PBEsol run on BaCaNb2B8 [Immm] finished: cell volume = 264.7 Å³, number of atoms in the cell = 24
PET-OMAD-S (machine-learned potential) run on HfTa3C4 [Pm-3m] finished: cell volume = 89.61 Å³, number of formula units Z = 1
r2SCAN+rVV10 run on KScIn2Br6 [R-3] finished: cell volume (hexagonal axes) = 1023 Å³, number of atoms in the cell = 30
PBE+D3(BJ) run on AlB3N3P [Pmm2] finished: cell volume = 108.5 Å³, number of formula units Z = 1
r2SCAN run on hexagonal antiperovskite Ba3SbN finished: cell volume (Z = 2) = 333.4 Å³
r2SCAN run on Sc8ZrN6 [C2/m] finished: cell volume (30 atoms) = 423.9 Å³
BEEF-vdW run on Sn2PbSi [P3m1] finished: cell volume (8 atoms) = 276.8 Å³, volume per atom = 34.60 Å³
r2SCAN run on CoRuNi4Zn2C2 [I4/mmm] finished: cell volume (20 atoms) = 214.8 Å³, volume per atom = 10.74 Å³
r2SCAN+rVV10 run on Cs2LiYBi2 [P-4m2] finished: cell volume (Z = 1) = 238.3 Å³
HSEsol run on Ba24Sb7(BO3)8F [Cm] finished: cell volume = 3050 Å³, number of atoms in the cell = 128, volume per atom = 23.83 Å³
PET-MAD-S 1.6 (machine-learned potential) run on Ba2SrPd [Immm] finished: cell volume = 381.0 Å³, number of formula units Z = 2, volume per atom = 47.63 Å³
SevenNet-0 (machine-learned potential) run on Hg2BeSTe2 [Imm2] (remark: doubtful: it relaxed to a cell whose proportions differ from the given one's by over 8%) finished: cell volume = 334.9 Å³, number of formula units Z = 2
PBE run on CaY6Ag [P-6m2] finished: cell volume = 247.6 Å³, number of formula units Z = 1
PBEsol run on Gd4BiSbS4 [P4/mmm] finished: cell volume (10 atoms) = 263.9 Å³
r2SCAN run on W2ReC3 [P-6m2] finished: cell volume (6 atoms) = 61.50 Å³, volume per atom = 10.25 Å³
PBEsol run on HfTaGe2As2 [P4mm] finished: cell volume (6 atoms) = 103.6 Å³
r2SCAN+rVV10 run on NiGa2Sb3 [P4/mmm] finished: cell volume (Z = 1) = 129.5 Å³
PBE+D3 run on magnesium oxide finished: cell volume = 76.53 Å³, number of atoms in the cell = 8
r2SCAN+U run on BaCuFeF6 [Pnma] finished: cell volume = 498.2 Å³, number of atoms in the cell = 36
r2SCAN run on Ba2Pd4Zn3Ga [P-4m2] finished: cell volume (10 atoms) = 210.4 Å³
MS1 run on zircon-type titanium orthosilicate finished: cell volume = 236.0 Å³, number of atoms in the cell = 24, volume per atom = 9.832 Å³
PBE run on CrGeAs [Pbca] finished: cell volume (Z = 8) = 421.7 Å³, volume per atom = 17.57 Å³
r2SCAN+D3(BJ)-ATM run on CaTiSnO5 [C2/c] finished: cell volume (32 atoms) = 420.1 Å³
LDA run on Ta3WSi4As4 [P4mm] finished: cell volume (12 atoms) = 184.0 Å³, volume per atom = 15.33 Å³
r2SCAN+U run on SrNiHf2O6 [Pmn21] finished: cell volume (40 atoms) = 494.8 Å³, volume per atom = 12.37 Å³
PBEsol run on MnPd4Cu4 [I4/mmm] finished: cell volume (18 atoms) = 234.8 Å³
PBE run on CsCl-type ruthenium aluminide finished: cell volume (Z = 1) = 27.27 Å³
PET-OMat-S (machine-learned potential) run on Ni2P [P-62m] finished: cell volume (9 atoms) = 99.96 Å³
r2SCAN run on AcCu3Zn2 [P6/mmm] finished: cell volume (6 atoms) = 104.0 Å³, volume per atom = 17.34 Å³
MACE-MPA-0 (machine-learned potential) run on NbPd [P4/mmm] finished: cell volume = 32.73 Å³, number of atoms in the cell = 2, volume per atom = 16.37 Å³
HSE06 run on In3SbS2 [Fmmm] finished: cell volume (Z = 4) = 588.4 Å³, volume per atom = 24.52 Å³
LDA run on HfPtPd2 [P4/mmm] finished: cell volume (4 atoms) = 60.71 Å³